Calculated properties

- CoRu2Al2 in Imm2, no. 44: PBEsol+DMFT γ 10.545 mJ/(mol K²)
- ordered VSi0.5Ge0.5 in Pmc2_1, no. 26: PBEsol+DMFT γ 10.470 mJ/(mol K²)
- Y2Mo2O7 pyrochlore, at 5 GPa: PBEsol+DMFT γ 109.63 mJ/(mol K²)
- CaRu2SiP in Fmm2, no. 42: PBEsol+DMFT γ 7.350 mJ/(mol K²)
- CoNi5 in P4/mmm, no. 123, biaxially strained by +0.5% in the (001) plane: PBEsol+DMFT γ 119.22 mJ/(mol K²)
- CrCo3 in I4/mmm, no. 139, biaxially strained by -1% in the (001) plane: PBEsol+DMFT γ 26.868 mJ/(mol K²)
- RhIn2 in Fm-3m, no. 225: PBEsol+DMFT γ 3.750 mJ/(mol K²)
- V2MoP3 in R32, no. 155: PBEsol+DMFT γ 9.882 mJ/(mol K²)
- Ti6ZnSn in P4/mmm, no. 123: PBEsol+DMFT γ 27.128 mJ/(mol K²)
- Zr3TiTa2Ge4 in Amm2: PBEsol+DMFT γ 10.33 mJ/(mol K²)
- Sc3RhGa2 in P4/mmm, no. 123: PBEsol+DMFT γ 6.630 mJ/(mol K²)
- HfWMn4 in F-43m, no. 216, uniaxial strain ∥ [111]: +4.5%: PBEsol+DMFT γ 41.760 mJ/(mol K²)